With MACE-MPA-0 (machine-learned potential), we obtain for hexagonal Cs6AuCuO2 (space group P-6m2) a unit-cell volume (10 atoms) of 394.4 Å³ and a volume per atom of 39.44 Å³.
Calculations on monoclinic ordered AlSiTe0.5S0.5 (space group P2/m) with LDA yield a unit-cell volume (12 atoms) of 281.9 Å³.
Calculations on tetragonal Zr5Co4Ru (space group P4/mmm) with r2SCAN yield a unit-cell volume (10 atoms) of 167.0 Å³.
With PET-OMat-S (machine-learned potential), we obtain for orthorhombic Ba2PtAu (space group Amm2) a unit-cell volume (8 atoms) of 260.7 Å³.